Computed values

Task: estimate the DD-RSH-CAM result for interstitial H in HgCd2S3 [Cmc21].
Answer: donor level (+/0) above E<sub>v</sub> 2.04 eV and donor ionization energy (+/0) 0.01 eV

Q: What does r²SCAN give for the (0001) strontium zinc niobate surface [P-3m1, trigonal] (remark: perhaps lowered by a distortion)?
A: The surface energy per unit area is 1.1 J/m2.

Q: What does r²SCAN give for EuZn2Sn2 [P4/nmm]?
A: The Drude plasma energy ħΩ_p is 4.19 eV, the Fermi velocity v<sub>F</sub> (rms) is 8.39 ×10⁵ m/s, the ρλ is 26.0 ×10⁻¹⁶ Ω m², the lowest Drude plasma frequency is 1.07 eV, the Drude plasma energy (maximum over directions) is 5.07 eV and the product of resistivity and electron mean free path along the most favourable axis is 18.0 ×10⁻¹⁶ Ω m².

Q: What does r2SCAN+rVV10 give for silica(101) (P4<sub>1</sub>2<sub>1</sub>2) on a hexagonal perovskite Ba<sub>5</sub>Nb<sub>4</sub>O<sub>15</sub>(0001) substrate?
A: The separation work is 0.390 J/m2, the minimum interfacial distance is 2.51 Å and the interfacial dipole is 2.00 eV.

Task: estimate the r2SCAN with HSE06 band edges result for interstitial N in In2(CN2)3 [R-3c] (remark: further charges may be stable).
Answer: acceptor ionization energy (0/-) 2.11 eV, acceptor level (0/-) below E<sub>c</sub> 1.26 eV, transition level (-/3-) above E<sub>v</sub> 3.12 eV and transition level (-/3-) below E<sub>c</sub> 0.25 eV

Q: What does r2SCAN+rVV10 give for RbLaSnS4 [P21/m]?
A: The energy spacing of the two uppermost valence bands is 0.26 eV.

Task: estimate the HSE06 result for La3BiS6 [R-3].
Answer: calculated direct band gap 3.21 eV, calculated SOC-corrected band gap 2.33 eV and calculated direct band gap with SOC 2.50 eV

Task: estimate the r2SCAN+rVV10 and r2SCAN result for defect chalcopyrite mercury indium selenide (remark: signs depend on the cell's orientation).
Answer: piezoelectric tensor component e<sub>14</sub> 0.31 C/m2, piezoelectric tensor component e<sub>15</sub> -0.06 C/m2, piezoelectric tensor component e<sub>31</sub> -0.02 C/m2 and piezoelectric tensor component e<sub>36</sub> 0.33 C/m2

Q: What does r²SCAN give for CaIrO3 [Cmcm]?
A: The imaginary part of the interband dielectric function at 0.5 eV is 12, the imaginary part of the interband dielectric function at 0.75 eV is 13, the imaginary part of the interband dielectric function at 1 eV is 4.1, the imaginary part of the interband dielectric function at 1.25 eV is 1.4, the imaginary part of the interband dielectric function at 1.5 eV is 1.0 and the imaginary part of the interband dielectric function at 2 eV is 0.45.

Q: What does r2SCAN+rVV10 give for the (110) ordered AgAlTe<sub>1.5</sub>S<sub>0.5</sub> surface [C2, monoclinic] (terminated by S over Al and, on the other side, terminated by Ag over Te)?
A: The mean surface excess energy per unit area is 0.46 J/m2 and the tensile surface stress averaged over both faces and all in-plane directions is -0.1 N/m.

Q: What does HSE06 give for Cu<sub>2</sub>CdSiTeSe<sub>3</sub> [Cm, monoclinic]?
A: The average volume per atom is 24 Å3/atom.

Task: estimate the r²SCAN result for Y<sub>2</sub>Rh<sub>3</sub>PdIn<sub>2</sub> [P3m1, trigonal].
Answer: electronic DOS at the Fermi energy 0.54 per eV per atom